Simulation summary

Formula  Space group  System  Theory  Remark  Result
Zn11InGa  C2/m  -  r2SCAN meta-GGA  -  states at the Fermi level per eV per atom of its element (Zn 3d) 0.007; states at the Fermi level per eV per atom of its element (In 5s) 0.14; states at the Fermi level per eV per atom of its element (In 5p) 0.26; states at the Fermi level per eV per atom of its element (Ga 4s) 0.080; states at the Fermi level per eV per atom of its element (Ga 4p) 0.39
Cu2In2O5  Pna21  neutral point defect V_In, 4a position, fractional coordinates 0.21, 0.29, 0.39, indium-rich environment  r2SCAN meta-GGA  -  change of net moment 1 μB
BaLaCuTeSe2  Cmcm  electrons as charge carriers  r2SCAN+SOC  -  highest power factor over relaxation time (300 K) 4.0 ×10¹⁰ W/(m K² s); highest power factor over relaxation time (600 K) 11 ×10¹⁰ W/(m K² s); highest power factor over relaxation time (900 K) 18 ×10¹⁰ W/(m K² s)
Nb (110)/In2Ge2O7 (110) contact  -  -  r2SCAN+rVV10 with HSE06 band edges  this method failed a lab check: a barrier's change between two metals on one substrate  electron barrier -0.459 eV; hole barrier 4.34 eV
Ca5Mg4  I4/mmm  -  r2SCAN meta-GGA  -  states at the Fermi level per eV per atom of its element (Ca 3d) 0.66
InTiS2  R-3m  -  r2SCAN meta-GGA  -  states at the Fermi level 0.53 per eV per atom
MgMnS2  Pmn21  -  r2SCAN+rVV10, with HSE06's ε∞  -  static dielectric constant 6.9
Mn2WAl  P4/mmm  -  r2SCAN meta-GGA  -  sizes of spin moments (with spin-orbit coupling, Mn) 2.66 μB
thortveitite-type In2Ge2O7  -  applied [100]–[010] shear of +3.6%  r2SCAN meta-GGA  -  energy relative to the unstrained cell 2.652 meV/atom; shear stress 1.818 GPa
Mn2ScZrS6  R3  -  r2SCAN meta-GGA  -  electrons per atom (filled shells, Mn 3d) 5.2; band centre from the Fermi level (filled shells, Mn 3d) -3.38 eV; electrons per atom (filled shells, Sc 3d) 1.6; electrons per atom (filled shells, Zr 4d) 2.5; electrons per atom (filled shells, S 3p) 4.8; band centre from the Fermi level (filled shells, S 3p) -3.09 eV
eulytine-type Bi4Ge3O12  -  point defect Bi_i  r2SCAN with HSE06 band edges  -  transition level above valence band (+3/+1) 2.60 eV; transition level below conduction band (+3/+1) 2.36 eV; transition level above valence band (-2/-3) 4.04 eV; transition level below conduction band (-2/-3) 0.91 eV
Sc3Se3S  I4132  -  r2SCAN meta-GGA  -  reflectance (450 nm) 32 %; reflectance (550 nm) 33 %; reflectance (633 nm) 23 %; reflectance (650 nm) 21 %